Calculated properties

MgHfPdZn (F-43m, No. 216) / r2SCAN / colour CIELAB (L*) 71 / colour CIELAB (a*) 4 / colour CIELAB (b*) 3 / colour CIELAB (C*) 5
Ca2Ag7Al12 (P-6, No. 174) / r2SCAN / states at the Fermi level 0.31 per eV per atom
Rb2PtI4Cl2 (C2/m, No. 12) / r2SCAN+rVV10 / volume 34.9 Å³/atom
CuNb2Te4 (Pm) / r2SCAN / interband ε2 (0.5 eV) 26 / interband ε2 (0.75 eV) 21 / interband ε2 (1 eV) 19 / interband ε2 (1.25 eV) 10 / interband ε2 (1.5 eV) 7.6 / interband ε2 (2 eV) 8.1